DFT results

Formula	Symmetry	Theory	Result
BaFeF₆	I4/mmm	r2SCAN+U	⟨q_Bader⟩(Ba) 1.79 e; ⟨q_Bader⟩(Fe) 2.27 e; ⟨q_Bader⟩(F) -0.68 e
RbCoPaS₃	Cmcm	DFT-r2SCAN	⟨q_Bader⟩(Rb) 0.83 e; ⟨q_Bader⟩(Co) 0.48 e; ⟨q_Bader⟩(Pa) 2.13 e; ⟨q_Bader⟩(S) -1.15 e
Rb₂CoSe₂	Ibam	r2SCAN+rVV10	⟨q_Bader⟩(Rb) 0.78 e; ⟨q_Bader⟩(Co) 0.73 e; ⟨q_Bader⟩(Se) -1.15 e
Sr₂Cu₆Ge₂P₃	I4/mmm	DFT-r2SCAN	⟨q_Bader⟩(Sr) 1.37 e; ⟨q_Bader⟩(Cu) 0.14 e; ⟨q_Bader⟩(Ge) -0.36 e; ⟨q_Bader⟩(P) -0.95 e